Ba-Ag-Ga compound Ba$_{2}$Ag$_{5}$Ga$_{3}$ (space group P-4m2, tetragonal) by r2SCAN meta-GGA -> number of 5p electrons per barium atom in filled states 6.0, occupied Ba 5p band centre relative to E$_{F}$ -13.79 eV, number of 4d electrons per silver atom in filled states 9.9, occupied Ag 4d band centre relative to E$_{F}$ -4.90 eV, number of 4s electrons per gallium atom in filled states 1.3, occupied Ga 4s band centre relative to E$_{F}$ -6.24 eV
spinel Er$_{2}$MgSe$_{4}$, bromine atom occupying a selenium lattice site (BrSe), Δμ at the growth limit of lowest defect ΔH$_{f}$ by r2SCAN+rVV10 with HSE06 band edges -> ΔE$_{f}$(q = +1) with the Fermi energy at the VBM -1.56 eV, ΔE$_{f}$(q = 0) with the Fermi energy at the VBM 0.59 eV
Cr-Mn-Zn compound Cr$_{2}$MnZn (space group P4mm, tetragonal) by r2SCAN meta-GGA -> Re ε$_{r}$ at 633 nm wavelength 12, Im(ε) at 633 nm 16
palladium telluride (Pd$_{7}$Te) (space group Fm-3m, cubic) by r2SCAN meta-GGA -> calculated SOC-corrected band gap 0.00 eV
cesium chromium tin chloride (CsCrSnCl$_{6}$) (space group P312, trigonal) by r2SCAN+U+rVV10 -> first-neighbor distance r(Cr–Cl) 2.37 Å, first-neighbor distance r(Sn–Cl) 2.82 Å, first-neighbor distance r(Cs–Cl) 3.42 Å
NaSbF$_{6}$ (sodium hexafluoroantimonate) (space group Fm-3m, cubic) by r2SCAN meta-GGA -> DOS effective mass m$_{d}$* of the conduction band 0.89 m₀, electron effective density of states (Nc) at room temperature 2.1e+19 per cm³, energy separation to the next conduction band 4.24 eV, hole effective mass m$_{p}$* 7.5 m₀, hole density-of-states effective mass 24 m₀, effective density of states in the valence band at room temperature 3e+21 per cm³
Sc2O2Se (space group P-3m1) by PBEsol+SOC -> m$_{e}$* 0.74 m₀
BaCdBi2 (space group I4/mmm), (114) surface by r2SCAN meta-GGA -> work function 3.47 eV
barium aluminum tantalum oxide (BaAlTaO$_{5}$) (space group C2/c, monoclinic) by r2SCAN meta-GGA -> DOS effective mass m$_{d}$* of the conduction band 6.3 m₀, electron effective density of states (Nc) at room temperature 4e+20 per cm³, energy separation to the next conduction band 0.04 eV, hole effective mass m$_{p}$* 2.3 m₀, hole density-of-states effective mass 4.4 m₀, effective density of states in the valence band at room temperature 2.3e+20 per cm³
indium aluminum nitride (InAl$_{3}$N$_{4}$) (space group Cm, monoclinic) by r2SCAN meta-GGA -> average volume per atom 11.6 Å³ per atom
K$_{2}$MnO$_{4}$ (potassium manganate) (space group Pnma, orthorhombic) by r2SCAN+U -> B$_{0}$ 31 GPa
IrTe6I3 (space group R-3c) by r2SCAN+rVV10 -> energy above the convex hull 0.0 meV/atom, energy of cohesion 2.91 eV per atom, ρ 6.45 g/cm^3, energy of formation including the spin-orbit interaction -0.192 eV per atom
cesium barium mercury antimonide (Cs$_{2}$BaHgSb$_{2}$) (space group Pmc2$_{1}$, orthorhombic) by r2SCAN+rVV10 -> average Cs Bader charge 0.66 e, average Ba Bader charge 1.34 e, average Hg Bader charge -0.33 e, average Sb Bader charge -1.16 e
CaAg2Al3 (space group P6/mmm) by r2SCAN meta-GGA -> G-modulus 54 GPa, Young's modulus (Y) 133 GPa
Mg-Pd-Pt compound Mg$_{5}$Pd$_{4}$Pt (space group P4/mmm, tetragonal), sheared by +2.25% between the [100] and [001] axes by r2SCAN meta-GGA (remark: doubtful) -> density of states within about 0.2 eV of the Fermi energy 0.252 states/eV per atom
lanthanum copper antimonide (La$_{4}$Cu$_{3}$Sb$_{8}$) (space group P-4m2, tetragonal) by r2SCAN+rVV10 -> number of 5d electrons per lanthanum atom in filled states 2.2, occupied La 5d band centre relative to E$_{F}$ -2.54 eV, number of 4f electrons per lanthanum atom in filled states 0.2, occupied La 4f band centre relative to E$_{F}$ -1.48 eV, number of 3d electrons per copper atom in filled states 9.7, occupied Cu 3d band centre relative to E$_{F}$ -3.17 eV
CdS (cadmium sulfide) (space group P6$_{3}$mc, hexagonal), sulfur on the cadmium site (SCd), Wyckoff site 2b, x = 1/3, y = 2/3, z = 0.25 by r2SCAN+rVV10 with HSE06 band edges -> ZPL position for electron capture by a center of charge +1 1.44 eV, d$_{FC}$ (electron capture, initial charge state +1) 0.57 eV, average vibrational quantum for electron capture by a centre of charge +1 20 meV, lower bound on the Huang–Rhys factor S for electron capture in charge state +1 28.6, classical barrier for nonradiative electron capture in the +1 charge state 0.33 eV, emission maximum assuming radiative electron capture by a center of charge +1 0.87 eV
Tl$_{2}$CuI$_{2}$F$_{2}$ (space group P-1, triclinic) by r2SCAN+U+rVV10 -> average volume per atom 25.7 Å³ per atom
Cd-Co-Sn compound Cd$_{2}$CoSn (space group P6$_{3}$/mmc, hexagonal) by HSE06 hybrid DFT (remark: without LO-TO splitting) -> highest phonon wavenumber at q = 0 (without LO–TO splitting) 214 1/cm
BaMgCu2P2 (space group P-3m1) by DFT (PBEsol) -> lowest Γ-point phonon frequency excluding acoustic modes (imaginary reported as negative) 77.70 1/cm
strontium aluminum arsenide (Sr$_{3}$Al$_{2}$As$_{4}$) (space group Pnnm, orthorhombic) by HSE06 hybrid DFT -> calculated E$_{g}$ 1.30 eV
Na$_{9}$Li$_{3}$BiNb$_{3}$O$_{16}$ (space group R3m, rhombohedral), (13-41) face by r2SCAN meta-GGA -> γ$_{surf}$ 0.72 J/m^2
a-Ge–Se–S (10 at.% Ge, 76 at.% Se and 14 at.% S) by r2SCAN+rVV10 (remark: a learned potential made the glass) -> mass density 3.941 g/cm^3, Young's modulus (Y) 12.443 GPa, average coordination number Z 2.207, average bond distance 2.332 Å, per-atom formation energy 0.000 eV per atom
Ca5Sn2As6 (space group Pbam), C on As's site, site 4g at 0.13 0.8 0, in the growth that favours it most by r2SCAN+rVV10 with HSE06 band edges -> ΔE$_{f}$(q = 0) with the Fermi energy at the VBM 3.10 eV, ΔE$_{f}$(q = -1) with the Fermi energy at the VBM 3.11 eV
LaMgRh2Ga2 (space group P-3m1) by r2SCAN meta-GGA -> density of electronic states at ε$_{F}$ 0.38 per eV per atom
CaMg$_{3}$GeN$_{4}$ (space group Cm, monoclinic), (201) face by r2SCAN meta-GGA (remark: may be polar) -> γ$_{surf}$ 1.47 J/m^2
W-Mn compound W$_{5}$Mn (space group Cmmm, orthorhombic) by r2SCAN meta-GGA -> m(Mn) 2.86 μB
(NH$_{4}$)$_{2}$CuF$_{4}$·2H$_{2}$O (space group C2/c, monoclinic) by r2SCAN+rVV10 -> splitting between the top valence band and the next same-spin band 0.00 eV
Ge$_{8}$Te$_{7}$Se (space group R3m, rhombohedral) by r2SCAN+rVV10 -> G-modulus 27.5 GPa, Young's modulus (Y) 66.1 GPa, Poisson's ratio 0.20, ρ 6.02 g/cm^3, hydrostatic bulk modulus 33.2 GPa, universal elastic anisotropy index 2.7
thallium silver scandium bromide (TlAgScBr$_{6}$) (space group C2, monoclinic) by r2SCAN+rVV10 shifted to the HSE06 gap -> refractive index n at 36° from [100] (λ = 589 nm) 1.86, refractive index along the b axis at 589 nm 2.15, refractive index (589 nm, 32° from c) 1.95
sodium cobalt oxide (Na$_{10}$Co$_{4}$O$_{9}$) (space group P-1, triclinic) by r2SCAN+U -> formation energy from the elements -1.42 eV per atom
CuMgZnInSe$_{4}$ (space group I-4, tetragonal) by r2SCAN meta-GGA -> r2SCAN-calculated ε$_{inf}$ 7.10